DFT results

With r2SCAN meta-GGA, we obtain for La as a dilute alloying solute in triiron silicide (Fm3̄m, no. 225) (remark: it replaces Fe) a ΔH_sol at saturation of 5.39 eV, a solute misfit volume of 14.3 Å³ per solute atom and an impurity moment μ_imp of -0.1 μ_B. Calculations on Mg as a dilute alloying solute in AlCaPt (Pnma, no. 62) with r2SCAN meta-GGA (remark: it replaces Al) yield a ΔH_sol at saturation of 0.02 eV and a solute misfit volume of 5.2 Å³ per solute atom. Calculations on Sr as a dilute alloying solute in Ba₂Ir₃O₉ (I23, no. 197) with r2SCAN meta-GGA (remark: it replaces Ba) yield a ΔH_sol at saturation of 0.29 eV and a solute misfit volume of -2.0 Å³ per solute atom. With r2SCAN meta-GGA, we obtain for W as a dilute alloying solute in Al₅Co₂ (P6₃/mmc, no. 194) (remark: it replaces Co) a ΔH_sol at saturation of 1.45 eV and a solute misfit volume of 10.8 Å³ per solute atom. With r2SCAN meta-GGA, we obtain for a dilute Al solute in Cr2As (P-62m) (remark: it replaces As) a ΔH_sol at saturation of 0.85 eV and a solute misfit volume of 2.9 Å³ per solute atom. Calculations on Al as a dilute alloying solute in LaSbSc (I4/mmm, no. 139) with r²SCAN+rVV10 (remark: it replaces Sb) yield a ΔH_sol at saturation of 0.29 eV and a solute misfit volume of -1.2 Å³ per solute atom. Calculations on Sb as a dilute alloying solute in MnP-type palladium monosilicide (Pnma, no. 62) with r2SCAN meta-GGA (remark: it replaces Si) yield a ΔH_sol at saturation of 1.06 eV and a solute misfit volume of 10.2 Å³ per solute atom. With r2SCAN meta-GGA, we obtain for Mn as a dilute alloying solute in molybdenum phosphide (P6̄m2, no. 187) (remark: it replaces Mo) a ΔH_sol at saturation of 0.65 eV, a solute misfit volume of -1.3 Å³ per solute atom and an impurity moment μ_imp of 2.9 μ_B.